DFT results

r2SCAN run on Na3Mg2NpS6 [C2/m, monoclinic] finished: elastic constant (C44) = 28.6 GPa, elastic constant (C55) = 28.6 GPa, elastic constant (C66) = 28.8 GPa, elastic constant (C15) = -3.2 GPa, elastic constant (C25) = 3.0 GPa, elastic constant (C35) = 0.3 GPa